Calculated properties

Compound  Symmetry  Functional  Result
Ni2Sc5Sb  I4/mcm, No. 140  PBEsol+DMFT at 600 K with a fixed double counting  magnetic-ion contribution to the states at the poorer edge of the DMFT gap (0 if there is no gap or a wide band sets it) 0.00 %; electronic heat capacity coefficient by DMFT 20.24 mJ/(mol K²)
Sn4SrK2  C2/c, No. 15  r2SCAN meta-GGA  hull distance 55 meV/atom; cohesive energy of the solid 2.79 eV/atom; Fermi-level density of states 0.12 per eV per atom; Sommerfeld parameter γ from the bare DOS at E_F 1.96 mJ/(mol K²); calculated density 4.44 g/cm³; formation enthalpy with spin-orbit coupling -0.426 eV/atom
SnZnIrCa  C2/m, No. 12  r2SCAN meta-GGA  hull distance 46 meV/atom; cohesive energy of the solid 3.99 eV/atom; Fermi-level density of states 0.48 per eV per atom; Sommerfeld parameter γ from the bare DOS at E_F 4.52 mJ/(mol K²); calculated density 8.18 g/cm³; formation enthalpy with spin-orbit coupling -0.495 eV/atom
BaSr4Zn5  P4/mmm  r2SCAN meta-GGA  hull distance 40 meV/atom; cohesive energy of the solid 1.82 eV/atom; Fermi-level density of states 0.64 per eV per atom; Sommerfeld parameter γ from the bare DOS at E_F 15.0 mJ/(mol K²); calculated density 4.48 g/cm³
IrSb2  P2_1/c, No. 14  r2SCAN meta-GGA  constant-volume heat capacity at 50 K 22.5 J/(mol K); constant-volume heat capacity at 100 K 50.7 J/(mol K); constant-volume heat capacity at 200 K 67.2 J/(mol K); constant-volume heat capacity at 298 K 71.4 J/(mol K); constant-volume heat capacity at 600 K 73.8 J/(mol K); constant-volume heat capacity at 1000 K 74.4 J/(mol K)
RhPdCa2  Fm-3m, No. 225  PBEsol+DMFT  Sommerfeld coefficient γ 3.216 mJ/(mol K²)
Ir3RuY2Si4  P-4m2, No. 115  r2SCAN meta-GGA  hull distance 47 meV/atom; cohesive energy of the solid 6.55 eV/atom; Fermi-level density of states 0.43 per eV per atom; Sommerfeld parameter γ from the bare DOS at E_F 10.1 mJ/(mol K²); calculated density 9.69 g/cm³; formation enthalpy with spin-orbit coupling -1.090 eV/atom
OsGd6O12  R-3, No. 148  r2SCAN meta-GGA  constant-volume heat capacity at 50 K 76 J/(mol K); constant-volume heat capacity at 100 K 179 J/(mol K); constant-volume heat capacity at 200 K 317 J/(mol K); constant-volume heat capacity at 298 K 384 J/(mol K); constant-volume heat capacity at 600 K 448 J/(mol K); constant-volume heat capacity at 1000 K 464 J/(mol K)
B2 RuSc  Pm-3m, No. 221  r2SCAN meta-GGA  vibrational entropy S_vib at T = 50 K 4.4 J/(mol K); vibrational entropy S_vib at T = 100 K 18.8 J/(mol K); vibrational entropy S_vib at T = 200 K 45.0 J/(mol K); vibrational entropy S_vib at T = 298 K 63.0 J/(mol K); vibrational entropy S_vib at T = 600 K 96.8 J/(mol K); vibrational entropy S_vib at T = 1000 K 122.0 J/(mol K)
InNi9Sc2  R-3m, No. 166  r2SCAN meta-GGA  hull distance 68 meV/atom; cohesive energy of the solid 4.63 eV/atom; Fermi-level density of states 0.82 per eV per atom; Sommerfeld parameter γ from the bare DOS at E_F 23.2 mJ/(mol K²); calculated density 7.85 g/cm³
gold monofluoride (AuF)  P2_1/m, No. 11  r2SCAN+rVV10  constant-volume heat capacity at 50 K 14.4 J/(mol K); constant-volume heat capacity at 100 K 27.4 J/(mol K); constant-volume heat capacity at 200 K 40.4 J/(mol K); constant-volume heat capacity at 298 K 45.0 J/(mol K); constant-volume heat capacity at 600 K 48.6 J/(mol K); constant-volume heat capacity at 1000 K 49.4 J/(mol K)
SnDyGe  Cmcm, No. 63  r2SCAN meta-GGA  vibrational entropy S_vib at T = 50 K 17.4 J/(mol K); vibrational entropy S_vib at T = 100 K 49.8 J/(mol K); vibrational entropy S_vib at T = 200 K 95.1 J/(mol K); vibrational entropy S_vib at T = 298 K 123.6 J/(mol K); vibrational entropy S_vib at T = 600 K 175.2 J/(mol K); vibrational entropy S_vib at T = 1000 K 213.3 J/(mol K)